Calculated properties

r2SCAN predicts that Li3Cu2P2 (P-4m2) has an optical transmission window width above the lowest-energy plasmon of 1.08 eV, a photon-energy span of the hyperbolic band of 0.00 eV, a metric chroma (C*) of 28, a lightness index L* of 37, a color coordinate a* of -3 and a color coordinate b* of -28. r²SCAN+rVV10 predicts that Sr5Cu6ThO12 (C2/m) has an optical transmission window width above the lowest-energy plasmon of 0.00 eV, a photon-energy span of the hyperbolic band of 1.45 eV, a metric chroma (C*) of 15, a lightness index L* of 41, a color coordinate a* of 11 and a color coordinate b* of -10. r2SCAN gives TiAl3-type TaPd3 an optical transmission window width above the lowest-energy plasmon of 0.00 eV, a photon-energy span of the hyperbolic band of 0.00 eV, a metric chroma (C*) of 5, a lightness index L* of 78, a color coordinate a* of 3 and a color coordinate b* of -3. r2SCAN gives IrOBr2 (Immm) an optical transmission window width above the lowest-energy plasmon of 0.00 eV, a photon-energy span of the hyperbolic band of 1.67 eV, a metric chroma (C*) of 11, a lightness index L* of 73, a color coordinate a* of -4 and a color coordinate b* of 10. r2SCAN predicts that KBa2Bi3O9 (P-3m1) has an optical transmission window width above the lowest-energy plasmon of 0.55 eV, a photon-energy span of the hyperbolic band of 0.00 eV, a metric chroma (C*) of 20, a lightness index L* of 29, a color coordinate a* of -7 and a color coordinate b* of -19. r2SCAN gives Y2AsS (R-3m) an optical transmission window width above the lowest-energy plasmon of 0.26 eV, a photon-energy span of the hyperbolic band of 0.00 eV, a metric chroma (C*) of 17, a lightness index L* of 47, a color coordinate a* of -6 and a color coordinate b* of -16. r2SCAN predicts that Li2Zr5S8 (C2/m) has an optical transmission window width above the lowest-energy plasmon of 0.00 eV, a photon-energy span of the hyperbolic band of 0.00 eV, a metric chroma (C*) of 33, a lightness index L* of 54, a color coordinate a* of 33 and a color coordinate b* of 3. r2SCAN predicts that NaCl-type zinc monoselenide has an optical transmission window width above the lowest-energy plasmon of 1.60 eV, a photon-energy span of the hyperbolic band of 0.00 eV, a metric chroma (C*) of 6, a lightness index L* of 65, a color coordinate a* of -3 and a color coordinate b* of -5. r2SCAN gives SrCaNb2O6 (Pmn2_1) an optical transmission window width above the lowest-energy plasmon of 2.70 eV, a photon-energy span of the hyperbolic band of 0.00 eV, a metric chroma (C*) of 65, a lightness index L* of 47, a color coordinate a* of 51 and a color coordinate b* of 40. r2SCAN gives Li2ZnGa (F-43m) an optical transmission window width above the lowest-energy plasmon of 0.27 eV, a photon-energy span of the hyperbolic band of 0.00 eV, a metric chroma (C*) of 50, a lightness index L* of 72, a color coordinate a* of 48 and a color coordinate b* of 16. r²SCAN+rVV10 predicts that RbKI3 (Cm) has an optical transmission window width above the lowest-energy plasmon of 2.05 eV, a photon-energy span of the hyperbolic band of 2.75 eV, a metric chroma (C*) of 3, a lightness index L* of 67, a color coordinate a* of -1 and a color coordinate b* of 3. r²SCAN+rVV10 gives NaCaTa2O6 (Amm2) an optical transmission window width above the lowest-energy plasmon of 2.30 eV, a photon-energy span of the hyperbolic band of 1.59 eV, a metric chroma (C*) of 20, a lightness index L* of 42, a color coordinate a* of 20 and a color coordinate b* of 1. r2SCAN gives Rb3Au7 (Cmmm) an optical transmission window width above the lowest-energy plasmon of 0.00 eV, a photon-energy span of the hyperbolic band of 0.13 eV, a metric chroma (C*) of 10, a lightness index L* of 67, a color coordinate a* of 0.00 and a color coordinate b* of -10. r²SCAN+D4 gives zirconium(III) chloride (R-3c) an optical transmission window width above the lowest-energy plasmon of 2.61 eV, a photon-energy span of the hyperbolic band of 2.04 eV, a metric chroma (C*) of 45, a lightness index L* of 60, a color coordinate a* of 3 and a color coordinate b* of 44. r2SCAN gives Li6NiZn2Si3 (I-4m2) an optical transmission window width above the lowest-energy plasmon of 0.00 eV, a photon-energy span of the hyperbolic band of 0.00 eV, a metric chroma (C*) of 20, a lightness index L* of 62, a color coordinate a* of -8 and a color coordinate b* of -19. r2SCAN gives Li4Pd3Bi3 (I-4m2) an optical transmission window width above the lowest-energy plasmon of 0.00 eV, a photon-energy span of the hyperbolic band of 0.00 eV, a metric chroma (C*) of 54, a lightness index L* of 85, a color coordinate a* of 3 and a color coordinate b* of 54.